Simulation summary

ReO2 (Pbcn) by r²SCAN+rVV10 → total magnetic moment 0.00 μB/formula unit
SrCuCrAs2 (I-4m2) by DFT-PBEsol → magnetic moment 2.96 μB per formula unit
PON (Pca2_1) by r²SCAN+D4 → magnetic moment 0.00 μB/formula unit
CrN (I4/mmm) by DFT-r2SCAN → magnetic moment 0.00 μB per formula unit
Re3Co (Pmmn) by DFT-r2SCAN (remark: the magnetic order is undecided) → net moment 0.53 μB/formula unit
Ba2FeNbO6 (P4/mmm) by DFT-PBE (remark: not the ground state) → net moment 4.31 μB/formula unit
(CH7N4)(C3H2O5N5) (P-1) by r²SCAN+rVV10 → total spin moment 0.00 μB/formula unit
RbCrSe2 (R3m) by mTASK → total magnetic moment 3.0 μB per formula unit
La2MgWO6 (P-1) by r²SCAN+U → total magnetic moment 0.00 μB/formula unit
TiSe3 (Pcca) by rev-vdW-DF2 → total spin moment 0.00 μB per formula unit
Hf2ZrNi9 (P6_3/mmc) by DFT-r2SCAN → magnetic moment per formula unit 0.00 μB
sulvanite-type Cu3NbSe4 by HSEsol → total magnetic moment 0.00 μB per formula unit
Sr2Ca2SnS5 (C2/m) by DFT-r2SCAN → total spin moment per formula unit 0.00 μB
Pb(SCN)2 (C2/m) by r²SCAN+rVV10 → total magnetic moment 0.00 μB per formula unit
pyrite-type OsSe2 by DFT-PBE → total magnetization per formula unit 0.00 Bohr magnetons
Cu2MnTaO6 (C2/m) by DFT-r2SCAN → total magnetic moment 2.0 μB per formula unit